Simulation summary

crystal  space group  method  magnetization M [μB/atom]
Li2SrTl  Fm-3m  DFT-PBE  0.00
LiAuS₂  P-1, no. 2  DFT-r2SCAN  0.00